Simulation summary

- monoclinic Rb2CsKAg4S4 in C2/m, (100)-plane biaxial strain: +2%: r2SCAN E_strain 6.774 meV atom⁻¹, average of the two in-plane principal stresses (tension taken as positive) 1.911 GPa
- AlSb in F-43m, +1.5% biaxial strain in the (110) plane: PBEsol E_strain 4.332 meV atom⁻¹, average of the two in-plane principal stresses (tension taken as positive) 1.587 GPa
- SrAg4Zn in P-6m2, +1% biaxial strain in the (0001) plane: PBEsol E_strain 1.318 meV atom⁻¹, average of the two in-plane principal stresses (tension taken as positive) 1.064 GPa
- Ba2HfOS3 in Immm, +1% biaxial strain in the (001) plane, other dimensions held: PBEsol E_strain 2.943 meV atom⁻¹, average of the two in-plane principal stresses (tension taken as positive) 2.047 GPa
- SiO2 in I41/amd, -0.5% uniaxial strain along [100]: BKS (force field) E_strain 0.202 meV atom⁻¹, uniaxial stress (+ tensile, − compressive) -0.638 GPa
- scheelite-type CaMoO4 in I41/a, +3% uniaxial strain along [110], other dimensions held: r2SCAN E_strain 4.999 meV atom⁻¹, uniaxial stress (+ tensile, − compressive) 3.862 GPa
- orthorhombic In2O3 (indium oxide) in Pbcn, (010)-plane biaxial strain: +3%: r2SCAN E_strain 19.31 meV atom⁻¹, average of the two in-plane principal stresses (tension taken as positive) 8.008 GPa
- B3P2Sb in P3m1, -1.5% biaxial strain in the (0001) plane: revTPSS E_strain 6.917 meV atom⁻¹, average of the two in-plane principal stresses (tension taken as positive) -5.358 GPa
- cubic mercury telluride in F-43m, (001)-plane biaxial strain: -2.4%: PET-MAD-S 1.6+D3(BJ) (machine-learned potential) E_strain 3.327 meV atom⁻¹, average of the two in-plane principal stresses (tension taken as positive) -0.719 GPa
- Ag2ZnSiS4 in Pmn21, -2% biaxial strain in the (001) plane: PET-OMat-S (machine-learned potential) E_strain 5.742 meV atom⁻¹, average of the two in-plane principal stresses (tension taken as positive) -2.234 GPa
- rhombohedral MgAl2O4 (magnesium aluminate) in R3m, -3.6% [11-20] uniaxial strain, lateral dimensions fixed: r2SCAN E_strain 15.26 meV atom⁻¹, uniaxial stress (+ tensile, − compressive) -14.84 GPa
- trigonal Ag8Li in P-3m1, -2.25% [0001] uniaxial strain, lateral dimensions fixed: CHGNet 0.3.0 (machine-learned potential) E_strain 2.790 meV atom⁻¹, uniaxial stress (+ tensile, − compressive) -2.521 GPa
- rhombohedral Sn5S2SeTe2 in R-3m, (0001)-plane biaxial strain: +0.8%: PET-OMAD-S (machine-learned potential) E_strain 0.587 meV atom⁻¹, average of the two in-plane principal stresses (tension taken as positive) 0.470 GPa
- trigonal SrAl2C2 in P-3m1, +2.4% (0001) biaxial strain, out-of-plane dimension fixed: rSCAN E_strain 15.06 meV atom⁻¹, average of the two in-plane principal stresses (tension taken as positive) 6.830 GPa
- cubic CaPdAg4 in F-43m, (111)-plane biaxial strain: +0.5%: SevenNet-l3i5 (machine-learned potential) E_strain 0.346 meV atom⁻¹, average of the two in-plane principal stresses (tension taken as positive) 0.552 GPa
- rhombohedral ZnAl4Sb4S in R3m, [0001]–[1-100] shear strain: +3.38%: PET-OMat-S (machine-learned potential) E_strain 2.200 meV atom⁻¹, shear stress component 0.748 GPa